First-principles data

OsSb2 [Pnnm] | MS2 | unit cell volume 127.9 Å³ | number of atoms in the cell 6
Al3PAs2 [P3m1] | GFN1-xTB (tight binding) | cell volume (6 atoms) 129.1 Å³
Pd2NiBi [Pmma] | DFT (PBE) | unit cell volume 267.4 Å³ | number of atoms in the cell 16
Rb$_2$HfIBr$_5$ [I4mm] | MS1 | cell volume V 687.4 Å³ | number of atoms in the cell 18
VGeO$_4$ [I4$_1$md] | hybrid DFT (HSE06) | unit cell volume 227.1 Å³ | number of formula units Z 4 | volume per atom 9.462 Å³
Hf$_5$NbPd$_2$ [I4/mmm] | DFT (PBEsol) | unit cell volume 302.2 Å³ | number of atoms in the cell 16
PbSrZrSnO$_6$ [F$\bar{4}$3m] | rVV10 | volume of the conventional unit cell 574.1 Å³ | number of atoms in the cell 40
RbBaGaBi$_2$ [C2/m] | DFT (r2SCAN) | cell volume V (20 atoms) 801.0 Å³